Simulation summary

crystal, symmetry, functional, DOS at the Fermi level [per eV per atom]
GeHfTe, P4/nmm, r2SCAN+rVV10, 0.19